Simulation summary

With PBEsol+DMFT, we obtain for V4FeAl2O (space group P-3m1) an electronic specific-heat coefficient γ of 14.704 mJ/(mol K²). With PBEsol+DMFT, we obtain for Co$_{4}$Ni$_{4}$N (space group No. 139) (uniaxial [001] strain of +2.4%) an electronic specific-heat coefficient γ of 139.32 mJ/(mol K²). With r²SCAN+rVV10, we obtain for amorphous Nb76Ta13W11 oxide (remark: a learned potential made the glass; the cells have voids) a phonon entropy S$_{ph}$ (T = 300 K) of 2.43 k_B per atom and a zero-point energy per atom of 71.8 meV per atom. With DFT (r2SCAN), we obtain for Ti4AgIn3 (space group I4/mmm) an energy above the convex hull of 0.0 meV per atom, an E$_{coh}$ of 3.82 eV per atom, an electronic DOS g(E$_{F}$) of 0.35 per eV per atom, a band-structure Sommerfeld coefficient γ$_{band}$ of 6.64 mJ/(mol K²) and a density of 7.12 g/cc. Calculations on MgTaRuIr (space group No. 216) with DFT (PBEsol) yield a lowest zone-center optical phonon frequency (negative if imaginary) of 156.2 cm-1, an average linear CTE at 300 K of 6.277 ×10⁻⁶ K⁻¹, a Grüneisen coefficient at a temperature of 300 K of 1.736, a C$_{P}$(T = 300 K) of 92.32 J/(mol K) and a S_298.15 of 117.12 J/(mol K). With PBEsol+DMFT, we obtain for a two-dimensional crystal of Zr$_{2}$WTiTe$_{8}$ (space group No. 12) (1L nanosheet) an electronic specific-heat coefficient γ of 21.02 mJ/(mol K²). Calculations on ScTiPbN (space group No. 186) with PBEsol+DMFT yield an electronic specific-heat coefficient γ of 5.960 mJ/(mol K²). Calculations on MoPd$_{4}$Ag (space group No. 47) with PBEsol+DMFT yield an electronic specific-heat coefficient γ of 8.922 mJ/(mol K²). With r²SCAN+rVV10, we obtain for Y5Te6 (space group C2/m) an energy above the convex hull of 0.0 meV per atom, an E$_{coh}$ of 5.00 eV per atom, an electronic DOS g(E$_{F}$) of 0.44 per eV per atom, a band-structure Sommerfeld coefficient γ$_{band}$ of 11.4 mJ/(mol K²), a density of 5.90 g/cc and a formation energy E$_{f}$ calculated with spin–orbit coupling (SOC) of -1.654 eV per atom. Calculations on V$_{2}$Se$_{3}$Te (space group No. 187) with PBEsol+DMFT yield an electronic specific-heat coefficient γ of 39.030 mJ/(mol K²). With DFT (r2SCAN), we obtain for SrPd$_{6}$Ge$_{4}$ (space group No. 187) an energy above the convex hull of 0.0 meV per atom, an E$_{coh}$ of 4.43 eV per atom, an electronic DOS g(E$_{F}$) of 0.33 per eV per atom, a band-structure Sommerfeld coefficient γ$_{band}$ of 8.6 mJ/(mol K²) and a density of 9.14 g/cc. With r²SCAN+rVV10, we obtain for YZrSb (space group No. 129) an energy above the convex hull of 0.0 meV per atom, an E$_{coh}$ of 5.35 eV per atom, an electronic DOS g(E$_{F}$) of 0.69 per eV per atom, a band-structure Sommerfeld coefficient γ$_{band}$ of 4.89 mJ/(mol K²), a density of 6.61 g/cc and a formation energy E$_{f}$ calculated with spin–orbit coupling (SOC) of -0.972 eV per atom.